Simulation summary

1. Cu2CoO3 (space group Pmmn): PBEsol (remark: doubtful: two programs disagree under PBEsol) energy of formation -0.60 eV/atom
2. PdAu₆Al (space group P4/mmm, #123): PBEsol+DMFT largest lasting moment of a d shell in the paramagnet 0.008 μB, largest instantaneous moment of a d shell 0.594 μB, mass enhancement of the quasiparticles 1.004
3. LiAlO₂ (space group I4̄2d, #122): the relaxation of a second structure type (r2SCAN+rVV10) calculated change of the functional's gap to the α-NaFeO2-type form 1.60 eV, change of volume to the α-NaFeO2-type form -20.5 %
4. ZnP₄O₁₁(010) surface (space group P1̄, #2), top layer O, then O, 2 O, P, PO, P and O: r2SCAN outer atoms move out from slab middle (O) -0.05 Å
5. Zn₂NI (space group Pnma, #62): r2SCAN bulk modulus 64 GPa
6. monolayer WS2 on TiTe2: r2SCAN+rVV10 unrelaxed work of separation 0.272 J/m², spacing 3.56 Å, work function of the contact 5.03 eV, change of vacuum level on adding the sheet -0.0361 eV
7. ordered In₀.₆Al₀.₄P₀.₆Sb₀.₄ (space group Imm2, #44): TM mean electron mass 0.13 m_e
8. ordered Ba₀.₂Sr₀.₈O (space group R3̄m, #166): diffusion Monte Carlo on cohesion (with LDA's fixed nodes) cohesive energy by diffusion Monte Carlo 5.12 eV per atom